First-principles data

Within HSE06 hybrid DFT, Ga2PAs [P3m1] (-0.5% biaxial strain in the (0001) plane) is found to have a calculated bandgap of 1.78 eV. As measured, unstrained GaP0.5As0.5 (alloy, F-43m) has a band gap of 2.05 eV.
Within r2SCAN meta-GGA, Sr3SeO6 [P21/c] is found to have a stiffness coefficient c44 of 49.5 GPa, a stiffness coefficient c55 of 44.5 GPa, a stiffness coefficient c66 of 75.9 GPa, a stiffness coefficient c15 of -3.2 GPa, a stiffness coefficient c25 of 12.4 GPa and a stiffness coefficient c35 of -15.4 GPa.